Computed values

At the DFT-r2SCAN level, Pa3Os2RhP3 in No. 156 shows a magnetic moment of 0.00 μB per formula unit.